{"compound": "zirconium silicon sulfide", "space_group": "P4/nmm", "method": "RPBE", "unit-cell volume [Å³]": 104.7, "number of atoms in the cell": 6}
{"compound": "AlKSiO₄", "space_group": "I4̄", "method": "HSE06", "unit-cell volume [Å³]": 217.1, "number of atoms in the cell": 14}
{"compound": "MgCu₃Ge₄O₁₂", "space_group": "Pmma", "method": "r²SCAN+U", "unit-cell volume [Å³]": 477.2, "number of atoms in the cell": 40, "volume per atom [Å³]": 11.93}
{"compound": "α-Li2IrO3", "space_group": "C2/m", "method": "SCAN", "unit-cell volume [Å³]": 214.6, "number of atoms in the cell": 24}
{"compound": "SbBN₂", "space_group": "R3", "method": "PBE+D3(BJ)", "unit-cell volume (hexagonal axes) [Å³]": 554.4, "number of atoms in the cell": 36, "volume per atom [Å³]": 15.40}
{"compound": "IrCu3", "space_group": "P63/mmc", "method": "LAK", "unit-cell volume [Å³]": 103.1, "number of atoms in the cell": 8}
{"compound": "Ga₂ZnCu₂Se₅", "space_group": "Cm", "method": "optPBE-vdW", "unit-cell volume [Å³]": 465.8, "number of formula units Z": 2}
{"compound": "Al₄TiC₄", "space_group": "P3̄m1", "method": "r2SCAN", "unit-cell volume [Å³]": 200.2, "number of atoms in the cell": 18}